Calculated properties

Crystal	Space group	Case	Method	Remark	Result
CaMn6AlGe5	Cm	-	r²SCAN	-	electric field gradient V$_{zz}$ at Ca -0.93 ×10²¹ V/m²; EFG asymmetry parameter η at the Ca site 0.23; unsigned quadrupole coupling constant (QCC) of Ca 0.916 MHz; highest zero-field quadrupole resonance frequency of the Ca nuclei 0.195 MHz; electric field gradient V$_{zz}$ at Al -1.99 ×10²¹ V/m²; EFG asymmetry parameter η at the Al site 0.17
Cs2SnBr4I2	I4/mmm	-	HSE	doubtful	hole effective mass m$_{h}$* harmonically averaged over directions 1.138 m0
Rb4CdCl6	R-3c	neutral Cl vacancy, Cl-rich	r²SCAN+rVV10	-	ΔE$_{f}$ 4.12 eV
Hf$_{4}$CoPdP$_{2}$	Pm, No. 6	-	r²SCAN	-	ΔH$_{f}$ -0.95 eV per atom
La$_{2}$Ir$_{2}$Ga$_{3}$	C2/m, No. 12	-	r²SCAN	-	La 5d partial density of states at the Fermi level per eV per La atom 0.66; La 4f partial density of states at the Fermi level per eV per La atom 0.090; Ir 5d partial density of states at the Fermi level per eV per Ir atom 0.38; Ga 4s partial density of states at the Fermi level per eV per Ga atom 0.044; Ga 4p partial density of states at the Fermi level per eV per Ga atom 0.37
Mg2TiGeN4	Pmn21	electrons	HSE06 + SOC	-	thermopower at 300 K for a doping level of 1e+18 cm⁻³ -545 μV/K; thermopower at 300 K for a doping level of 1e+19 cm⁻³ -348 μV/K; thermopower at 300 K for a doping level of 1e+20 cm⁻³ -160 μV/K; thermopower at 300 K for a doping level of 1e+21 cm⁻³ -44 μV/K
Ba$_{0.714}$Sr$_{1.286}$In$_{2}$O$_{5}$	Ima2, No. 46	configurationally random alloy	r²SCAN	-	ΔH$_{mix}$ 3.7 meV/atom; mixing enthalpy interaction parameter 0.073 eV per shared site; density 5.96 g cm⁻³; excess volume relative to Vegard's law 0.1 %
Ni2PtZn	I-4m2	-	r²SCAN	-	electric field gradient V$_{zz}$ at Zn -1.49 ×10²¹ V/m²; EFG asymmetry parameter η at the Zn site 0.00; unsigned quadrupole coupling constant (QCC) of Zn 4.41 MHz; highest zero-field quadrupole resonance frequency of the Zn nuclei 1.32 MHz
monoclinic HfO$_{2}$	-	Ti-for-Hf substitution paired with an Al-for-Hf substitution	HSE	the host may rearrange around Al_Hf–Ti_Hf(+1); the host may rearrange around Al_Hf(+1)	binding energy E$_{b}$ (positive = bound) for Fermi level at the host's own trapped hole's level 0.04 eV
Nb$_{3}$Ga$_{2}$C	P4$_{1}$32, No. 213	-	r²SCAN	-	Nb 4d partial density of states at the Fermi level per eV per Nb atom 0.43; Ga 4s partial density of states at the Fermi level per eV per Ga atom 0.012; Ga 4p partial density of states at the Fermi level per eV per Ga atom 0.074; C 2p partial density of states at the Fermi level per eV per C atom 0.060
AgBi$_{7}$O$_{8}$Cl$_{8}$	P4mm, No. 99	-	HSE06+D3	-	calculated energy gap 2.00 eV
Y2Sc2Ir7Ge6	Im-3m	random alloy	r²SCAN	-	atomic volume 16.5 Å³/atom
CaScPd$_{2}$Al$_{4}$	Amm2, No. 38	-	r²SCAN	-	avg. Bader charge (Ca) 1.33 e; avg. Bader charge (Sc) 1.55 e; avg. Bader charge (Pd) -3.11 e; avg. Bader charge (Al) 0.83 e
SrCa$_{2}$WO$_{6}$	R$\bar{3}$, No. 148	-	r²SCAN	-	density of states effective mass for electrons 3.0 m0; conduction-band effective DOS at 300 K 1.3e+20 cm^-3; energy of the next conduction band above the lowest one 0.21 eV; effective mass of a hole (m*$_{h}$) 3.7 m0; valence-band density-of-states effective mass 8.7 m0; N$_{V}$ (300 K) 6.5e+20 cm^-3
SbO(PO$_{4}$)	C2/c, No. 15	-	r²SCAN + SOC	-	valence-band spin splitting 0.00 meV; k-linear spin-splitting coefficient of the valence band 0.00 eV Å; energy separation of the spin-split conduction bands 0.00 meV; spin-splitting coefficient α$_{CB}$ 0.00 eV Å
Ta$_{4}$Nb$_{2}$Mo	P$\bar{1}$, No. 2	-	r²SCAN	-	ρλ along the worst axis 7.12 ×10⁻¹⁶ Ω m²